HSEsol run on ZnNa2SiTe4 [I-4] finished: cell volume (Z = 2) = 511.8 Å³, volume per atom = 31.99 Å³
SevenNet-0 (machine-learned potential) run on hafnium molybdenum nitride HfMo3N4 [P2/m] finished: cell volume (8 atoms) = 83.58 Å³
r2SCAN run on GeAs2Te4 [I4/mmm] finished: cell volume = 390.2 Å³, number of formula units Z = 2
r2SCAN run on Ga2In2AsSb3 [P3m1] finished: cell volume (8 atoms) = 243.9 Å³
r2SCAN run on WC-type NbN finished: cell volume = 21.72 Å³, number of atoms in the cell = 2
r²SCAN+rVV10 run on cesium copper tin sulfide CsCuSnS3 [P-4m2] finished: cell volume (Z = 4) = 615.4 Å³, volume per atom = 25.64 Å³
MACE-MPA-0 (machine-learned potential) run on intermetallic LaIr2Al3 [P6/mmm] finished: cell volume = 110.4 Å³, number of atoms in the cell = 6, volume per atom = 18.40 Å³
r2SCAN run on TlHF2 [P63/mmc] finished: cell volume (Z = 2) = 155.1 Å³, volume per atom = 19.39 Å³
SCAN run on potassium lithium hafnium sulfide K2Li2HfS4 [C2/m] finished: cell volume (Z = 2) = 379.6 Å³
r²SCAN+U run on FeP2O4F4 [C2] finished: cell volume (Z = 2) = 335.9 Å³, volume per atom = 15.27 Å³
r2SCAN run on yttrium lutetium vanadium selenide YLuV2Se8 [I-4] finished: cell volume = 594.3 Å³, number of formula units Z = 2, volume per atom = 24.76 Å³
PBEsol run on strontium copper nickel phosphide SrCuNiP2 [I-4m2] finished: cell volume = 153.5 Å³, number of formula units Z = 2